First-principles data

According to RPBE, Sc₃ZrP₄ [C2/m, No. 12] has an oxygen adsorption energy calculated with the RPBE functional of 0.41 eV.
According to RPBE, the (111) surface of CrIr3 [Pm-3m] has an oxygen adsorption energy calculated with the RPBE functional of 0.07 eV.
At the RPBE level, the (010) PdTe₄ surface [Pmna, No. 53] shows an oxygen adsorption energy calculated with the RPBE functional of 1.895 eV and a difference in adsorption energy (O minus OOH) calculated with the RPBE functional of -2.46 eV.
According to RPBE, the (0001) Pt₂Ag₃F surface [P3̄m1, No. 164] has an oxygen adsorption energy calculated with the RPBE functional of 4.40 eV, an OOH adsorption energy (RPBE) of 4.55 eV and a difference in adsorption energy (O minus OOH) calculated with the RPBE functional of -0.15 eV.